compound, symmetry, system, functional, remark, result
CaMgGa4, No. 187, -, r2SCAN meta-GGA, -, energy above hull 0.0 meV/atom; cohesive energy 2.92 eV/atom; states at Fermi level 0.20 per eV per atom; unenhanced Sommerfeld coefficient 2.76 mJ/(mol K²); density 4.86 g/cm³
MoCrAs2P2, Cm, -, PBEsol+DMFT, -, electronic heat capacity coefficient γ 6.204 mJ/(mol K²)
La3RhIn3Pb2, P-62m, -, r2SCAN meta-GGA, -, energy above hull 0.0 meV/atom; cohesive energy 4.10 eV/atom; states at Fermi level 0.45 per eV per atom; unenhanced Sommerfeld coefficient 9.63 mJ/(mol K²); density 8.53 g/cm³; formation energy with spin-orbit coupling -0.777 eV/atom
AgTa4Se6S2, No. 12, -, r²SCAN+rVV10, -, energy above hull 21 meV/atom; cohesive energy 5.44 eV/atom; states at Fermi level 0.34 per eV per atom; unenhanced Sommerfeld coefficient 10.5 mJ/(mol K²); density 8.32 g/cm³; formation energy with spin-orbit coupling -0.907 eV/atom
NbMoRuCo, No. 216, +2.4% uniaxial deformation along [111], PBEsol+DMFT, -, electronic heat capacity coefficient γ 14.412 mJ/(mol K²)
HfTiP, No. 62, -, r²SCAN+DMFT at 600 K with a fixed double counting, -, "magnetic ions' share of the states at the poorer edge of the gap by DMFT, taken as 0 if there is no gap or a wide band sets it 0.00 %; electronic heat capacity coefficient by DMFT 6.72 mJ/(mol K²)"
Ta5WRu4, No. 123, "(110) face, slab thickness = 6.8 Å", PBEsol+DMFT, -, electronic heat capacity coefficient γ 21.20 mJ/(mol K²)
amorphous Fe65Co18Nb17, -, -, r2SCAN meta-GGA, a learned potential made the glass, vibrational entropy at 300 K 3.66 k_B per atom; zero-point energy 35.2 meV/atom